Calculated properties

ordered Cd₀.₇₅Zn₀.₂₅Te (P4̄3m, no. 215) by r2SCAN+rVV10 -> unit-cell volume 263.0 Å³, number of atoms in the cell 8